Formula & Space group & Case & Theory & Result \\
\hline
monoclinic HfO$_{2}$(11$\bar{1}$)/YTaO$_{4}$(11$\bar{1}$) interface & - & - & r²SCAN+rVV10 with HSE06 band edges & valence offset (film less substrate) 0.571 eV; conduction offset (film less substrate) 0.603 eV \\
triclinic Ca$_{2}$Mg(PO$_{4}$)$_{2}$·2H$_{2}$O & No. 2 & H$_{i}$, in the growth regime where the defect forms most readily & r²SCAN with HSE06 band edges & formation energy with Fermi level at valence band top (charge +1) -1.97 eV \\
W3SiN6 & P-31m & - & DFT (r2SCAN) & density 10.03 g/cm³; energy above competing phases 50 meV/atom; cohesive energy 6.42 eV/atom; states at Fermi level 0.08 per eV per atom \\
triclinic Ag$_{2}$F$_{5}$ (silver fluoride) & No. 2 & T = 300 K & DFT (r2SCAN) & lattice thermal conductivity within one 100 nm grain (a) 0.85 W/(m K); lattice thermal conductivity within one 100 nm grain (b) 1.2 W/(m K); lattice thermal conductivity within one 100 nm grain (c) 1.3 W/(m K) \\
LiCa2NiH6 & Fm-3m & - & DFT (r2SCAN) & formation energy -0.5 eV/atom \\
monoclinic SnV$_{3}$O$_{8}$ (tin vanadium oxide) & No. 8 & - & r²SCAN+U & other spins edge below the valence band top 1.97 eV; other spins edge above the conduction band bottom 1.21 eV \\
triclinic Si$_{2}$As$_{2}$H$_{7}$ & No. 2 & - & DD-RSH-CAM with spin-orbit coupling & computed excess of the least direct gap over the band gap by DD-RSH-CAM 0.12 eV \\
cubic intermetallic ZrCu$_{2}$Sn & No. 225 & - & vdW-DF-C09 & elastic constant C44 58.48 GPa; Poisson's ratio (Hill average) 0.375; longitudinal speed of sound in a polycrystal 4.632 km/s; transverse speed of sound in a polycrystal 2.070 km/s; elastic Debye temperature 274.6 K \\
rhombohedral Mn$_{2}$FeCr$_{3}$O$_{8}$ (manganese iron chromium oxide) & No. 166 & T = 300 K & r²SCAN+U & lattice thermal conductivity 26 W/(m K); isotopically pure lattice thermal conductivity 26 W/(m K); lattice thermal conductivity in 100 nm grains 11 W/(m K); lattice thermal diffusivity 9.2 mm²/s; isochoric heat capacity 2.86 MJ/(m³ K); heat capacity weighted anharmonic linewidth percent of frequency 0.80 \\
orthorhombic SrLa$_{4}$Sb$_{5}$ (strontium lanthanum antimonide) & No. 71 & - & r²SCAN+rVV10 & bulk modulus 52 GPa \\
tetragonal NaCu$_{2}$TaSe$_{4}$ (sodium copper tantalum selenide) & No. 111 & - & r²SCAN+rVV10 & electron density of states mass 1.7 m_e; effective density of conduction states at 300 K 5.6e+19 per cm³; distance to the next conduction band 0.64 eV; hole mass 0.82 m_e; hole density of states mass 2.2 m_e; effective density of valence states at 300 K 8.1e+19 per cm³ \\
tetragonal V$_{2}$Mn$_{2}$Fe$_{2}$GeSi & No. 115 & - & DFT (r2SCAN) & mean Bader charge (V) 1.00 e; mean Bader charge (Mn) -0.21 e; mean Bader charge (Fe) -0.49 e; mean Bader charge (Ge) -0.40 e; mean Bader charge (Si) -0.22 e \\